Formula & Space group & Functional & Result \\
\hline
Mn6(PO4)4·H2O & Cc & r2SCAN+U & calculated direct gap E_g^dir 3.69 eV \\
MoTl2LiF6 & Fm-3m & hybrid DFT (HSE06) & calculated direct gap E_g^dir 3.46 eV \\
UInS4 & P2/m & hybrid DFT (HSE06) & calculated direct gap E_g^dir 2.38 eV \\
C13H16O4S2 & P21 & hybrid DFT (HSE06) & calculated direct gap E_g^dir 5.37 eV; calculated band gap including spin-orbit coupling 5.36 eV \\
Ga2InN3 & Cc & hybrid DFT (HSE06) & calculated direct gap E_g^dir 1.92 eV; calculated band gap including spin-orbit coupling 1.92 eV \\
BaGd2Cl8 & C2/m & hybrid DFT (HSE06) & calculated direct gap E_g^dir 5.16 eV \\
HgAcCsTe3 & Cmcm & hybrid DFT (HSE06) & calculated direct gap E_g^dir 1.83 eV; calculated band gap including spin-orbit coupling 1.56 eV \\
PdCrPaO6 & P-31c & hybrid DFT (HSE06) & calculated direct gap E_g^dir 2.28 eV; calculated band gap including spin-orbit coupling 2.29 eV \\